| Compound | Symmetry | System | Theory | Remark | Result |
|---|---|---|---|---|---|
| CuAl2(101) (I4/mcm) on ScNi2(100) (Fd-3m), fit 2 | - | - | r2SCAN+rVV10 | - | work of separation W_sep 4.13 J m-2; shortest film–substrate distance 2.23 Å; contact potential difference (CPD) 0.759 eV |
| Hf3SnC (hafnium tin carbide) | Cmcm, orthorhombic | - | PBEsol | - | average volume per atom 17.8 A^3/atom |
| intermetallic Fe5Pt4 | I4/mmm, tetragonal | - | r2SCAN | - | μ_0M_s 1.59 T; spin polarisation P(E_F) -55 % |
| InAlO3 (indium aluminum oxide) | Pnma, orthorhombic | temp. 600 K | r2SCAN | - | lattice thermal conductivity 3.6 W m⁻¹ K⁻¹; monoisotopic lattice thermal conductivity 3.6 W m⁻¹ K⁻¹; lattice thermal conductivity at a grain size of 100 nm 3.0 W m⁻¹ K⁻¹; thermal diffusivity due to phonons 0.93 mm²/s; constant-volume volumetric heat capacity ρc_v 3.87 MJ/(m³ K); specific-heat-weighted anharmonic phonon linewidth in percent of frequency 4.4 |
| amorphous (HfO2)0.711(Al2O3)0.205(TiO2)0.084 | - | - | r2SCAN+rVV10 | a learned potential made the glass; this method failed its lab check; its conductivities tend to be low | k_AF (T = 100 K) 0.385 W m⁻¹ K⁻¹; k_AF (T = 150 K) 0.558 W m⁻¹ K⁻¹; k_AF (T = 200 K) 0.696 W m⁻¹ K⁻¹; k_AF (T = 250 K) 0.801 W m⁻¹ K⁻¹; k_AF (T = 400 K) 0.976 W m⁻¹ K⁻¹; k_AF (T = 500 K) 1.03 W m⁻¹ K⁻¹ |
| intermetallic Zr6Tc5Au(0001) surface | P-3m1, trigonal | - | r2SCAN | - | work function Φ 3.89 eV |
| Ba2Ru2P2N | C2/m, monoclinic | - | r2SCAN | - | CIELAB lightness 70; color coordinate a* 3; b* coordinate in CIELAB colour space 1; CIE 1976 a,b chroma 3 |
| Sc2In4O9 (scandium indium oxide) | P-3c1, trigonal | holes | r2SCAN with spin–orbit coupling | - | thermoelectric power (TEP) at 300 K with doping of 1e+18 per cubic centimetre 638 μV K⁻¹; thermoelectric power (TEP) at 300 K with doping of 1e+19 per cubic centimetre 440 μV K⁻¹; thermoelectric power (TEP) at 300 K with doping of 1e+20 per cubic centimetre 251 μV K⁻¹; thermoelectric power (TEP) at 300 K with doping of 1e+21 per cubic centimetre 115 μV K⁻¹ |
| Ba3NF3 | P21/m | - | r2SCAN | - | shortest Ba–F bond length 2.58 Å; shortest Ba–N bond length 2.73 Å |
| SbNO | I2_12_12_1, orthorhombic | - | MS2 | - | hole effective mass (harmonic mean over directions) 4.163 m₀ |
| Zr5Ru6Sn | Immm | - | r2SCAN | - | average interband ε₂ between 800 and 2500 nm 30 |
| InP0.9375Sb0.0625/InAs0.25P0.75 on InP(001) | - | - | HSE06 with spin–orbit coupling | - | conduction-band edge of InAs0.25P0.75 above that of InP0.9375Sb0.0625 -0.0503 eV; valence-band edge of InP0.9375Sb0.0625 above that of InAs0.25P0.75 0.0310 eV; theoretical bandgap of InP0.9375Sb0.0625 1.11 eV; theoretical bandgap of InAs0.25P0.75 1.09 eV |